Calculated properties

Compound; Space group; Theory; Remark; Result
ytterbium palladium germanide (Yb3Pd4Ge4); #71; PBE; -; "unit cell volume 417.8 Å³; number of atoms in the cell 22"
ScN; Fm-3m; LDA; -; unit cell volume (8 atoms) 86.46 Å³
strontium nickel copper silicide (Sr2NiCu3Si2); #156; PBEsol; -; "unit cell volume 150.4 Å³; number of atoms in the cell 8"
Ti3Pd2PtIn3 intermetallic; #189; HISS; doubtful; "unit cell volume 160.6 Å³; number of formula units Z 1"
rubidium copper oxide (RbCuO2); #63; r2SCAN; -; unit cell volume (Z = 4) 310.7 Å³
MgZn2Al3Sb3Te3; #8; WC; -; "unit cell volume 723.3 Å³; number of formula units Z 2; volume per atom 30.14 Å³"
C14 ZrAl2; P63/mmc; PBEsol; -; "unit cell volume (Z = 4) 208.2 Å³; volume per atom 17.35 Å³"
Li2MgZnN2; R3m; rMS-RPBEl; -; unit cell volume (hexagonal axes, 18 atoms) 184.5 Å³
beryllium tin telluride (Be9Sn4Te13); #156; r2SCAN+rVV10; -; unit cell volume (Z = 1) 670.3 Å³
Ru2FeGa; P4/mmm; r2SCAN; -; "unit cell volume 53.00 Å³; number of formula units Z 1"
La2CoBe3 intermetallic; #25; r2SCAN+rVV10; -; "unit cell volume (Z = 1) 113.0 Å³; volume per atom 18.83 Å³"
beryllium cadmium selenide (BeCdSe2); #5; LDA; -; unit cell volume (Z = 2) 170.3 Å³
sodium iridium sulfide (Na4IrS4); #12; r2SCAN; not the ground state; unit cell volume (Z = 2) 395.7 Å³
Ti3IrPd2Ge2Si; #38; LDA; -; unit cell volume (18 atoms) 261.0 Å³
chalcopyrite cadmium tin arsenide; -; HSE06; -; unit cell volume (16 atoms) 455.5 Å³
Li2RhGa intermetallic; #216; r2SCAN; -; unit cell volume (Z = 4) 209.8 Å³
strontium orthosilicate (Sr2SiO4); #139; HSE06; -; unit cell volume (Z = 2) 167.9 Å³
Ca2Be4As3P; #8; PBE; -; "unit cell volume 346.5 Å³; number of formula units Z 2"
W2Pt2AlCu; P21/m; EAM (force field); -; "unit cell volume (Z = 2) 183.6 Å³; volume per atom 15.30 Å³"
GeV2C2Sn; #119; HSE06; -; "unit cell volume (12 atoms) 197.0 Å³; volume per atom 16.41 Å³"
LiMoCl6; R-3; PET-OMat-S (machine-learned potential); -; "unit cell volume (hexagonal axes) 585.2 Å³; number of atoms in the cell 24"
Sb4Sc3BiSe6Te6; #6; rev-vdW-DF2; -; "unit cell volume (Z = 1) 573.2 Å³; volume per atom 28.66 Å³"
Pd3Zn4 intermetallic; #71; r2SCAN; -; "unit cell volume (14 atoms) 194.9 Å³; volume per atom 13.92 Å³"
Mg4NF5; #65; r2SCAN+rVV10; -; "unit cell volume 216.2 Å³; number of formula units Z 2"
NaCoC4O4; #119; PET-OMat-S (machine-learned potential); -; "unit cell volume (20 atoms) 317.1 Å³; volume per atom 15.85 Å³"
cesium manganese sulfide (Cs2Mn3S4); #72; r2SCAN+rVV10; -; "unit cell volume 927.4 Å³; number of formula units Z 4"
CoPtNi2SiGe; #44; PBEsol; -; "unit cell volume 293.5 Å³; number of formula units Z 4"
C10H12CoN2O8S2; #15; r2SCAN+rVV10; -; unit cell volume (140 atoms) 1417 Å³
barium lanthanum phosphide (BaLa2P); #160; r2SCAN+rVV10; -; unit cell volume (hexagonal axes, 12 atoms) 477.8 Å³
HgGeSb2; #160; LDA; -; "unit cell volume (hexagonal axes) 371.0 Å³; number of formula units Z 3"
La2Rh3Cd intermetallic; #166; HSE06; -; "unit cell volume (hexagonal axes) 364.1 Å³; number of formula units Z 3; volume per atom 20.23 Å³"
Sb2Te2S; #166; r2SCAN+rVV10; -; "unit cell volume (hexagonal axes) 451.6 Å³; number of atoms in the cell 15"